Simulation summary

According to r2SCAN+U, α-Fe$_{5}$LiO$_{8}$ has a mean on site force constant (Li) of 54 N/m, a mean on site force constant (Fe) of 276 N/m and a mean on site force constant (O) of 204 N/m. At the r²SCAN level, Zn$_{2}$CaAs$_{2}$ [No. 164] shows a mean on site force constant (Ca) of 68 N/m, a mean on site force constant (Zn) of 76 N/m and a mean on site force constant (As) of 128 N/m.